We ran DFT-PBE on Sr5Nb4O15 in P-3c1 (remark: of the electrons alone, at long wavelengths) and found that its refr. index is 2.20 and its optical anisotropy Δn is 0.152.
We ran DFT-r2SCAN on BiSbTeSe2 in R3m (on the r2SCAN+rVV10 structure) (remark: of the electrons alone, at long wavelengths) and found that its refr. index is 4.59 and its optical anisotropy Δn is 1.13.